{"compound": "Y0.7Zr0.3O1.65 on 4H-SiC", "method": "r2SCAN", "remark": "a learned potential made the glass", "density of the insulating layer [g/cm³]": 5.085, "insulator's high-frequency relative permittivity ε_∞": 3.978}
{"compound": "Mg5Zn4Ga", "space_group": "P4/mmm, #123", "method": "r2SCAN", "imaginary dielectric function ε_2 (interband only) at 0.5 eV": 119, "imaginary dielectric function ε_2 (interband only) at 0.75 eV": 99, "imaginary dielectric function ε_2 (interband only) at 1 eV": 51, "imaginary dielectric function ε_2 (interband only) at 1.25 eV": 22, "imaginary dielectric function ε_2 (interband only) at 1.5 eV": 12, "imaginary dielectric function ε_2 (interband only) at 2 eV": 6.0}
{"compound": "ZrAuPb", "space_group": "P-6m2, #187", "method": "r2SCAN+SOC", "atomic volume [Å³ per atom]": 21.7}
{"compound": "Ba2AsP", "space_group": "Cm, #8", "system": "at a temperature of 300 K", "method": "r2SCAN+rVV10", "κ_ph [W m⁻¹ K⁻¹]": 2.8, "lattice thermal conductivity κ_pure of isotopically pure material [W m⁻¹ K⁻¹]": 2.8, "κ_lat (grain size 100 nm) [W m⁻¹ K⁻¹]": 2.1, "thermal diffusivity due to phonons [mm²/s]": 2.3, "heat capacity at constant volume (C_v) [MJ/(m³ K)]": 1.25, "heat-capacity-weighted anharmonic linewidth (% of frequency)": 2.0}
{"compound": "IrAu2Sn6", "space_group": "Immm", "method": "r2SCAN", "5p orbital population per Sn atom (occupied states)": 2.5, "band center ε_5p − E_F of occupied Sn states [eV]": -3.94}
{"compound": "Ca2Pt4Zn3Al", "space_group": "P-4m2, #115", "method": "r2SCAN", "incompressibility [GPa]": 110}
{"compound": "Si2ON2", "space_group": "Cmc21, #36", "system": "(100) slab", "method": "r2SCAN+rVV10", "specific surface energy [J m⁻²]": 2.89}
{"compound": "La2RhIrAl4", "space_group": "Amm2, #38", "method": "r2SCAN", "width of the hyperbolic region [eV]": 0.00, "absorptive part ε_2 of the interband dielectric function averaged from 800 to 2500 nm": 33}
{"compound": "Y3Sc2Al3O12", "space_group": "Ia-3d, #230", "method": "r2SCAN", "Bader volume averaged over Y sites [Å^3]": 12.1, "Bader volume averaged over Sc sites [Å^3]": 8.1, "Bader volume averaged over Al sites [Å^3]": 3.6, "Bader volume averaged over O sites [Å^3]": 14.3}
{"compound": "pyrostilpnite Ag3SbS3", "method": "r2SCAN shifted to the HSE06 gap", "static index of refraction (electronic only)": 2.83, "high-frequency dielectric constant": 7.99, "refractive index n (λ = 589 nm)": 3.19, "double refraction at long wavelengths": 0.045, "birefringence value (Δn) at λ = 589 nm": 0.057, "direct optical absorption onset E_onset at 1 μm⁻¹ [eV]": 2.48, "expt.": "Ag3SbS3 (pyrargyrite, R3c): refractive index = 3.1 (at 589 nm), size of the birefringence = 0.2 (at 589 nm, uniaxial negative)"}
{"compound": "Li4AgAu3S4", "space_group": "C2/m, #12", "method": "SevenNet-l3i5 (machine-learned potential)", "formation energy from the elements [eV atom⁻¹]": -0.73}
{"compound": "YZr2N3", "space_group": "I4/mmm, #139", "method": "r2SCAN", "principal EFG component V_zz at the Y site [×10²¹ V/m²]": 5.50, "asymmetry parameter of the electric field gradient at Y": 0.00, "principal EFG component V_zz at the Zr site [×10²¹ V/m²]": -3.85, "asymmetry parameter of the electric field gradient at Zr": 0.00, "abs(C_Q) for Zr [MHz]": 16.4, "highest pure quadrupole resonance frequency of zirconium [MHz]": 4.91}